DFT results

r²SCAN predicts that oxygen interstitial migration in zinc-blende gallium arsenide (neutral charge state) has a 3D migration barrier of 1.64 eV.
RPA+ on HSE06's orbitals gives Cl migration by the interstitial mechanism in ZnS (zinc-blende, charge -1) (remark: r2SCAN's value in the smaller cell, where this and the later corrections are taken, differs from the larger cell's by 0.23 eV; this method missed its lab check) a 3D migration barrier of 0.40 eV.
CCSD(T) embedded in RPA+ gives antimony interstitial migration in zinc-blende boron nitride (1- charge state) (remark: In earlier runs, with structures that HSE06 relaxed itself, its barrier was 5.65 eV, so r2SCAN's may not suit this or the later methods; The region's orbitals weren't clearly set apart from the rest in both structures, so the two regions may not be alike; this method missed its lab check) a 3D migration barrier of 5.59 eV.
RPA+ on HSE06's orbitals gives germanium interstitial migration in wurtzite zinc oxide (2+ charge state) (remark: In r2SCAN a form with the displaced host atom further from the guest, or the host further rearranged, lies up to 0.3 eV below the lowest compact form; this method missed its lab check) a diffusion barrier in the (0 0 1) plane of 0.74 eV.
r²SCAN predicts that migration of the Co$_{\mathrm{Ir}}$–V$_{\mathrm{Ir}}$ pair in fcc iridium has a 3D migration barrier of 2.22 eV, a highest solute-jump saddle-point energy E$_{sp}$ of 1.12 eV, an E$_a$ for diffusion of 3.99 eV, a vacancy formation energy of 1.58 eV and a binding energy between a solute atom and a vacancy (positive if favourable) of -0.20 eV.
RPA+ on r2SCAN's orbitals predicts that nickel interstitial migration in bixbyite scandia (2+ charge state, unpaired electrons: 2) (remark: this method missed its lab check) has a 3D migration barrier of 1.83 eV.
RPA+ on r2SCAN's orbitals gives migration of the Cl$_{\mathrm{Te}}$–V$_{\mathrm{Te}}$ pair in zinc-blende cadmium telluride (1+ charge state) (remark: The lowest form's or the saddle's largest moves, in the smaller cell and then in HSE06, add up to over 0.8 Å, so HSE06's value is less sure; this method missed its lab check) a 3D migration barrier of 1.56 eV.
HSE predicts that sulfur interstitial migration in α-quartz silica (2- charge state) (remark: this method missed its lab check) has a diffusion barrier along [0 0 1] of 0.51 eV.